When calcium selenide (CaSe) (space group P6₃/mmc) is calculated with HSE06, the cell volume V (4 atoms) is 128.3 Å³ and the volume per atom is 32.08 Å³.